[r2SCAN+SOC] RaCd2P2 (P-3m1), (11-20) surface, 8.8 Å film (remark: doubtful: it includes the strain energy of another functional's geometry): E_surf = 0.6 J/m^2
[DFT-r2SCAN] pyrope (Mg3Al2Si3O12), (100) face (remark: may be polar): E_surf = 2.0 J/m^2
[r2SCAN+rVV10] (101)-oriented Sr2YGa2S6F surface (P-421m): E_surf = 0.6 J/m^2
[DFT-r2SCAN] (21-30)-oriented CeRu3B2 surface (P6/mmm) (remark: perhaps lowered by a distortion): E_surf = 2.2 J/m^2
[DFT-r2SCAN] (110)-oriented Na2CaCrRe2B9P15 surface (Cm), no spin (remark: may be polar): E_surf = 1.8 J/m^2
[DFT-PBEsol] (100)-oriented Y8FeGa2 surface (C2/m), 8.5 Å film: E_surf = 1.2 J/m^2
[DFT-r2SCAN] (210)-oriented Rh2Ge surface (Fm-3m): E_surf = 1.6 J/m^2
[r2SCAN+D3(BJ)-ATM] (100)-oriented Ag3AsS4 surface (Pmn21), 7.7 Å film: E_surf = 0.4 J/m^2
[DFT-r2SCAN] (11-1)-oriented Hf2Ta4Rh7Sb7 surface (P1) (remark: may be polar): E_surf = 1.8 J/m^2
[r2SCAN+rVV10] (101)-oriented Cs2TlBr5 surface (Pnma), top layer CsTlBr, then Br: E_surf = 0.2 J/m^2
[DFT-r2SCAN] La2AgF8 (C2/m), (010) surface, ending in F over La: E_surf = 0.5 J/m^2
[r2SCAN+rVV10] (100)-oriented (NH4)2PaF7 surface (P21/c), top layer a half layer of H2F2, then H: E_surf = 0.4 J/m^2
[r2SCAN+rVV10] (111)-oriented BaInAs surface (P4/nmm): E_surf = 0.5 J/m^2
[r2SCAN+rVV10] (10-1)-oriented Ag2CrCl6 surface (P-1): E_surf = 0.3 J/m^2
[DFT-r2SCAN] ZnTa2N4 (Fd-3m), (110) surface, ending in half a plane of Ta over N: E_surf = 1.9 J/m^2
[r2SCAN+rVV10] (111)-oriented TiW surface (Fd-3m): E_surf = 2.9 J/m^2
[DFT-r2SCAN] (103)-oriented LaAgSb2 surface (P4/nmm): E_surf = 0.8 J/m^2
[DFT-r2SCAN] La5CSb3 (P63/mcm), (21-30) surface: E_surf = 0.8 J/m^2